DFT results

[r²SCAN+U] Fr2 O12 Sr1 V4 (space group P4/mmm, No. 123): average on-site IFC (Fr) = 42 N/m, average on-site IFC (Sr) = 80 N/m, average on-site IFC (V) = 795 N/m, average on-site IFC (O) = 252 N/m
[r²SCAN+rVV10] Ba5P9 (space group Fdd2): average on-site IFC (Ba) = 63 N/m, average on-site IFC (P) = 135 N/m